According to r²SCAN with HSE06 band edges, a vacant O site in BaZrO3 [No. 140] (site 4a at 0 0 0.25) (remark: further charges may be stable) has an emission width at 300 K (hole capture at charge +1) of 0.64 eV.
At the r²SCAN with HSE06 band edges level, Al on Hf's site in Hf3GeO8 [P-43m] shows an emission width at 300 K (electron capture at charge 0) of 0.76 eV.